DFT results

When As₅Ca₄Cu₃Zn₂ [P6₃/mmc] is calculated with r²SCAN, the principal EFG component Vzz at the Zn site is 0.93 ×10²¹ V/m², the zinc electric field gradient (EFG) asymmetry parameter is 0.00, the Zn quadrupolar coupling magnitude is 2.73 MHz and the highest NQR transition frequency for Zn is 0.819 MHz. When PbRh₄Si₃Y₄ [I4mm] is calculated with PET-MAD-S 1.6 (machine-learned potential), the formation enthalpy is -0.93 eV/atom. When C₃Mo₂ScZr [Cm] is calculated with r²SCAN, the Im ε_inter at ħω = 0.5 eV is 38, the Im ε_inter at ħω = 0.75 eV is 41, the Im ε_inter at ħω = 1 eV is 26, the Im ε_inter at ħω = 1.25 eV is 22, the Im ε_inter at ħω = 1.5 eV is 22 and the Im ε_inter at ħω = 2 eV is 21. When the (010) PaRuY₂ surface [Pnma] is calculated with r²SCAN (remark: on (010), next to Y), the activation barrier Ea for dissociative adsorption of CH₄(g) calculated with the r2SCAN functional is 0.47 eV, the kinetic barrier to dissociation of surface-bound CH₄ with the r2SCAN meta-GGA is 0.61 eV and the r²SCAN transition state energy for dissociative chemisorption of CH₄ is 0.47 eV.